Computed values

1. hcp lanthanum metal, at 8 GPa: PBEsol bulk resistivity × MFP, c direction 5.281 10⁻¹⁶ Ω m²
2. AlAsNSb (space group R3m), on the lattice of InAlNSb: PBEsol bulk resistivity × MFP, c direction 13.34 10⁻¹⁶ Ω m²
3. niobium hemicarbide (space group P-3m1): PBEsol bulk resistivity × MFP, c direction 18.20 10⁻¹⁶ Ω m²
4. NiZr2 (space group I4/mcm), at 1.5 GPa: r2SCAN bulk resistivity × MFP, c direction 16.89 10⁻¹⁶ Ω m²
5. N3NbTiV (space group I4mm): r2SCAN bulk resistivity × MFP, c direction 84.69 10⁻¹⁶ Ω m²
6. LiGaSb (space group P63/mmc): PBEsol bulk resistivity × MFP, c direction 10.83 10⁻¹⁶ Ω m²
7. Ti2PtAl (space group P3m1), on the lattice of Ti2CuAl: PBEsol bulk resistivity × MFP, c direction 48.37 10⁻¹⁶ Ω m²
8. rutile-type rhodium(IV) oxide: PBEsol bulk resistivity × MFP, c direction 11.98 10⁻¹⁶ Ω m²